First-principles data

In0.0625Al0.9375N/Al0.625Ga0.375N on GaN(0001) by HSE06 + spin-orbit coupling -> electron barrier from the first layer into the second -0.239 eV, computed first layer's gap 4.72 eV, computed second layer's gap 4.31 eV
junction between β-Ga2O3 and β-Al0.75In0.5Ga0.75O3 on a (001) β-Al0.75In0.5Ga0.75O3 substrate by a dielectric-dependent hybrid + spin-orbit coupling -> electron barrier from the first layer into the second 0.150 eV, computed first layer's gap 4.797 eV, computed second layer's gap 4.942 eV
SrZr0.75Ti0.25O3/KTaO3 on BaTiO3(001) by a dielectric-dependent hybrid + spin-orbit coupling (remark: this method failed a lab check: barrier for electrons) -> electron barrier from the first layer into the second -1.048 eV
In0.3125Al0.0625Ga0.625As0.625P0.375/GaAs0.1875P0.625Sb0.1875 on GaAs(001) by HSE06 + spin-orbit coupling -> electron barrier from the first layer into the second 0.299 eV, hole barrier from the first layer into the second -0.110 eV, computed first layer's gap 1.402 eV, computed second layer's gap 1.591 eV
junction between AlGaSb (Al content 81.25%) and InAlAs (In content 37.5%) on a (001) AlAs0.4375Sb0.5625 substrate by HSE06 + spin-orbit coupling -> electron barrier from the first layer into the second -0.332 eV, hole barrier from the first layer into the second 0.708 eV, computed first layer's gap 1.109 eV, computed second layer's gap 1.486 eV
junction between GaN and In0.125Al0.4375Ga0.4375N on a (10−10) GaN substrate by HSE06 + spin-orbit coupling -> electron barrier from the first layer into the second 0.087 eV, computed first layer's gap 3.222 eV, computed second layer's gap 3.517 eV
junction between ZnSeTe (Te content 68.75%) and InAlAs (In content 75%) on a (110) ZnSe0.3125Te0.6875 substrate by HSE06 + spin-orbit coupling (remark: this method failed a lab check: barrier for electrons) -> electron barrier from the first layer into the second -0.829 eV
junction between AlGaAs (Al content 12.5%) and GaAs on a (001) GaAs substrate by HSE06 + spin-orbit coupling -> electron barrier from the first layer into the second -0.0616 eV, hole barrier from the first layer into the second -0.0732 eV, computed first layer's gap 1.44 eV, computed second layer's gap 1.30 eV
junction between AgNbO3 and CaHfO3 on a (001) CaHfO3 substrate by a dielectric-dependent hybrid + spin-orbit coupling (remark: this method failed a lab check: barrier for electrons) -> electron barrier from the first layer into the second 3.23 eV
junction between AlAsSb (Sb content 12.5%) and AlGaAs (Al content 87.5%) on a (001) GaAs substrate by HSE06 + spin-orbit coupling -> electron barrier from the first layer into the second 0.117 eV, hole barrier from the first layer into the second 0.224 eV, computed first layer's gap 1.624 eV, computed second layer's gap 1.965 eV
junction between InAlAs (In content 87.5%) and AlGaSb (Al content 6.25%) on a (001) In0.125Ga0.875Sb substrate by HSE06 + spin-orbit coupling -> electron barrier from the first layer into the second 0.712 eV, hole barrier from the first layer into the second -0.533 eV, computed first layer's gap 0.356 eV, computed second layer's gap 0.535 eV
junction between GaN and InGaN (In content 12.5%) on a (0001) GaN substrate by HSE06 + spin-orbit coupling -> electron barrier from the first layer into the second -0.339 eV, computed first layer's gap 3.22 eV, computed second layer's gap 2.75 eV